Computed values

r2SCAN predicts that Ni9IrPt2 (space group P4/mmm) has a mean Bader charge (Ni) of 0.22 e, a mean Bader charge (Ir) of -0.54 e and a mean Bader charge (Pt) of -0.70 e.
r2SCAN gives Na4Cu2S3 (space group I41/a) a mean Bader charge (Na) of 0.85 e, a mean Bader charge (Cu) of 0.25 e and a mean Bader charge (S) of -1.30 e.
r2SCAN gives Sr8RhPdAu2 (space group P2/m) a mean Bader charge (Sr) of 1.14 e, a mean Bader charge (Rh) of -2.68 e, a mean Bader charge (Pd) of -2.25 e and a mean Bader charge (Au) of -2.10 e.
r²SCAN+rVV10 predicts that RbHg2InCl8 (space group P-1) has a mean Bader charge (Rb) of 0.88 e, a mean Bader charge (Hg) of 0.92 e, a mean Bader charge (In) of 1.73 e and a mean Bader charge (Cl) of -0.56 e.
r²SCAN+rVV10 gives Ba3La3YTe8 (space group R-3m) a mean Bader charge (Ba) of 1.33 e, a mean Bader charge (La) of 1.66 e, a mean Bader charge (Y) of 1.85 e and a mean Bader charge (Te) of -1.35 e.
r²SCAN+rVV10 predicts that Nb2S2IBr (space group Imm2) has a mean Bader charge (Nb) of 1.47 e, a mean Bader charge (S) of -0.92 e, a mean Bader charge (I) of -0.48 e and a mean Bader charge (Br) of -0.62 e.
r²SCAN+rVV10 gives hexagonal ditungsten trinitride a mean Bader charge (W) of 1.93 e and a mean Bader charge (N) of -1.29 e.
r²SCAN+rVV10 gives NbSeSBr2 (space group P-1) a mean Bader charge (Nb) of 1.70 e, a mean Bader charge (Se) of -0.12 e, a mean Bader charge (S) of -0.48 e and a mean Bader charge (Br) of -0.55 e.
r2SCAN gives full-Heusler Ir2MnAl a mean Bader charge (Ir) of -1.60 e, a mean Bader charge (Mn) of 0.98 e and a mean Bader charge (Al) of 2.21 e.
r2SCAN gives MAX-phase Zr2GaC a mean Bader charge (Zr) of 1.65 e, a mean Bader charge (Ga) of -1.10 e and a mean Bader charge (C) of -2.20 e.
r²SCAN+U gives Na2NpSnO6 (space group P21/c) a mean Bader charge (Na) of 0.89 e, a mean Bader charge (Np) of 2.86 e, a mean Bader charge (Sn) of 2.60 e and a mean Bader charge (O) of -1.21 e.
r²SCAN+rVV10 gives rhombohedral tin(II) telluride a mean Bader charge (Sn) of 0.68 e and a mean Bader charge (Te) of -0.68 e.